Computed values

Q: What does DD-RSH-CAM give for interstitial H in Bi2AsS2 (space group C2/m)?
A: The transition level above valence band (+1/0) is 0.55 eV and the transition level below conduction band (+1/0) is 0.00 eV.